Calculated properties

r2SCAN + SOC run on GaCrNbC (P-3m1) finished: orbital moments (spins along a, Cr) = -0.018 μB
r2SCAN + SOC run on PtNi14Mn (Amm2) finished: orbital moments (spins along a, Mn) = 0.011 μB, orbital moments (spins along a, Pt) = 0.042 μB, orbital moments (spins along c, Mn) = 0.011 μB, orbital moments (spins along c, Pt) = 0.048 μB
r2SCAN + SOC run on Ti2FeCu (Fm-3m) finished: orbital moments (spins along a, Ti) = -0.009 μB, orbital moments (spins along a, Fe) = 0.024 μB, orbital moments (spins along a, Cu) = 0.003 μB
r2SCAN + SOC run on Rh5CoNb2 (Amm2) finished: orbital moments (spins along b, Co) = 0.059 μB, orbital moments (spins along c, Co) = 0.062 μB
r2SCAN + SOC run on TiCrO4 (C2/m) finished: orbital moments (spins along [0.17 0 1], Cr) = -0.044 μB, orbital moments (spins along [0.17 0 1], Ti) = -0.002 μB, orbital moments (spins along b, Cr) = -0.034 μB, orbital moments (spins along b, Ti) = -0.003 μB
r2SCAN + SOC run on WCrCoIr (Pmmm) finished: orbital moments (spins along c, W) = -0.030 μB, orbital moments (spins along c, Cr) = 0.016 μB, orbital moments (spins along c, Ir) = -0.009 μB, orbital moments (spins along b, Cr) = -0.011 μB
r2SCAN + SOC run on Cu2Pt5Mn (I4/mmm) finished: orbital moments (spins along c, Cu) = -0.003 μB
r2SCAN + SOC run on PdNi6Co (P4/mmm) finished: orbital moments (spins along c, Co) = 0.079 μB, orbital moments (spins along a, Co) = 0.077 μB
r2SCAN + SOC run on Ni4CrSc (F-43m) finished: orbital moments (spins along a, Cr) = -0.019 μB, orbital moments (spins along a, Ni) = 0.034 μB
r2SCAN + SOC run on Ni2CoCr (I-4m2) finished: orbital moments (spins along c, Co) = 0.075 μB, orbital moments (spins along a, Co) = 0.062 μB
r2SCAN + SOC run on MnW2B2 (P4/mbm) finished: orbital moments (spins along c, Mn) = 0.101 μB, orbital moments (spins along a, Mn) = 0.102 μB
r2SCAN + SOC run on Sc2Fe3Si (R-3m) finished: orbital moments (spins along c, Sc) = -0.004 μB, orbital moments (spins along a, Sc) = -0.001 μB
r2SCAN + SOC run on AlCo4Fe (C2/m) finished: orbital moments (spins along b, Al) = -0.003 μB
r2SCAN + SOC run on Ni2FeHf3 (Cmmm) finished: orbital moments (spins along c, Fe) = 0.014 μB, orbital moments (spins along a, Fe) = 0.019 μB
r2SCAN + SOC run on Ni2Fe3 (Immm) finished: orbital moments (spins along a, Ni) = 0.045 μB, orbital moments (spins along b, Ni) = 0.052 μB
r2SCAN + SOC run on B2 CoSc finished: orbital moments (spins along c, Co) = 0.039 μB, orbital moments (spins along a, Co) = 0.041 μB
r2SCAN + SOC run on BaMnRuAs2 (I-4m2) finished: orbital moments (spins along c, As) = 0.002 μB
r2SCAN + SOC run on Fe4CaSi6 (I-42m) finished: orbital moments (spins along a, Fe) = 0.029 μB, orbital moments (spins along c, Fe) = 0.018 μB
r2SCAN + SOC run on GeV4S8 (I-4m2) finished: orbital moments (spins along [110], V) = -0.023 μB
r2SCAN + SOC run on Fe3Sc2Ge (P63/mmc) finished: orbital moments (spins along c, Sc) = -0.003 μB, orbital moments (spins along a, Sc) = -0.001 μB
r2SCAN + SOC run on RuCo2Sc3 (P4/mmm) finished: orbital moments (spins along c, Co) = 0.039 μB, orbital moments (spins along a, Co) = 0.044 μB
r2SCAN + SOC run on RhFeV2 (P4/mmm) finished: orbital moments (spins along c, V) = -0.011 μB, orbital moments (spins along c, Rh) = -0.010 μB, orbital moments (spins along a, V) = -0.008 μB, orbital moments (spins along a, Rh) = -0.018 μB
r2SCAN + SOC run on CuIrNi2 (Cmmm) finished: orbital moments (spins along b, Ni) = 0.044 μB, orbital moments (spins along b, Cu) = 0.000 μB, orbital moments (spins along a, Ni) = 0.032 μB, orbital moments (spins along a, Cu) = 0.003 μB
r2SCAN + SOC run on Ir7NiFe4 (P-3m1) finished: orbital moments (spins along c, Ni) = 0.062 μB
r2SCAN + SOC run on Cr2La2BaO7 (I4/mmm) finished: orbital moments (spins along c, Cr) = -0.023 μB, orbital moments (spins along [110], Cr) = -0.024 μB
r2SCAN + SOC run on PtRhNiCr (Pmmm) finished: orbital moments (spins along b, Cr) = 0.039 μB, orbital moments (spins along b, Pt) = 0.087 μB, orbital moments (spins along c, Cr) = 0.024 μB
r2SCAN + SOC run on InCoTi (Cmcm) finished: orbital moments (spins along a, Ti) = -0.002 μB, orbital moments (spins along c, Ti) = 0.003 μB, orbital moments (spins along c, Co) = 0.033 μB
r2SCAN + SOC run on Co3Fe (Pm-3m) finished: orbital moments (spins along a, Fe) = 0.046 μB, orbital moments (spins along a, Co) = 0.071 μB
r2SCAN + SOC run on VCrRbI6 (P312) finished: orbital moments (spins along c, Cr) = 0.058 μB, orbital moments (spins along [1 −1 0], Cr) = 0.051 μB, orbital moments (spins along [1 −1 0], V) = 0.003 μB
r2SCAN + SOC run on Mn5NbSc2B2 (P4/mbm) finished: orbital moments (spins along c, Nb) = -0.020 μB, orbital moments (spins along a, Nb) = -0.023 μB
r2SCAN + SOC run on MnCuKCl6 (C2) finished: orbital moments (spins along [1 0 −0.09], Cu) = 0.063 μB, orbital moments (spins along [1 0 −0.09], Mn) = -0.007 μB, orbital moments (spins along b, Cu) = 0.025 μB, orbital moments (spins along b, Mn) = 0.002 μB
r2SCAN + SOC run on Cu3Ni2 (R-3m) finished: orbital moments (spins along c, Ni) = 0.048 μB, orbital moments (spins along a, Ni) = 0.050 μB